DFT results

Ba(NO3)Cl in Pnma, Cl on O's site, site 8d at 0.07 0.55 0.35 by r²SCAN with HSE06 band edges (remark: further charges may be stable) -> E(+/0) - E_VBM 1.81 eV, E_CBM - E(+/0) 3.09 eV, E(0/−) - E_VBM 2.60 eV, E_CBM - E(0/−) 2.30 eV